PBEsol+D3 predicts that BeSiSb2 (space group No. 38) (remark: doubtful: it includes the strain energy of another functional's geometry) has an energy relative to the ordered I-42d structure of 56.06 meV atom⁻¹.